According to r²SCAN+U, Fe₂₁Ti₉O₄₀ (iron titanium oxide) [P1] has a formation energy of -2.2 eV/atom.
According to PET-OMat-S (machine-learned potential), Sc₃NiCu₂ intermetallic [Cmmm] has a formation energy of -0.4 eV/atom.
According to r2SCAN meta-GGA, MoIr₅Pt₃ intermetallic [Imm2] has a formation energy of -0.2 eV/atom.
At the r²SCAN+SOC level, CdHg2Cu2Te5 [R3m] (remark: doubtful: it includes the strain energy of another functional's geometry) shows a formation energy of -0.2 eV/atom.
According to r2SCAN meta-GGA, YAg₅Zn₂ intermetallic [Immm] has a formation energy of -0.1 eV/atom.
At the HSE06 hybrid DFT level, NbCo₆Al₅ intermetallic [Cmmm] (remark: doubtful) shows a formation energy of -0.5 eV/atom.
At the SevenNet-0 (machine-learned potential) level, Ta₃B₄ (tantalum boride) [Immm] shows a formation energy of -0.8 eV/atom.
As measured, YAlO3 (perovskite, Pnma) has a formation enthalpy of -1813.4 kJ/mol (298 K). According to DFT-LDA, YAlO3 [Pmc21] has a formation energy of -3.7 eV/atom.
According to r2SCAN meta-GGA, Ba₃Ru₂O₉ (barium ruthenium oxide) [R3̄m] has a formation energy of -2.0 eV/atom.
According to r2SCAN meta-GGA, ordered Sr₀.₂₅Ca₀.₇₅Ag [P4/mmm] has a formation energy of -0.3 eV/atom.
According to r2SCAN meta-GGA, Pt₂Sc₂O₇ (platinum scandium oxide) [Fd3̄m] has a formation energy of -2.2 eV/atom.
According to r²SCAN+U, BaV(SO₄)₂ [R3̄] has a formation energy of -2.2 eV/atom.
Experimentally, CdSnAs2 (I-42d) has a formation enthalpy of -60.7 kJ/mol, or -0.157 eV/atom. At the r²SCAN+rVV10, corrected for spin-orbit coupling level, chalcopyrite cadmium tin arsenide shows a formation energy of -0.2 eV/atom.
According to r2SCAN meta-GGA, Ca₃Ir intermetallic [Pnma] has a formation energy of -0.3 eV/atom.
At the rVV10 level, Na₂Bi₂O₂SSe [P4mm] shows a formation energy of -1.1 eV/atom.
At the r2SCAN meta-GGA level, ScPt₁₂B₆ (scandium platinum boride) [Cmc2₁] shows a formation energy of -0.4 eV/atom.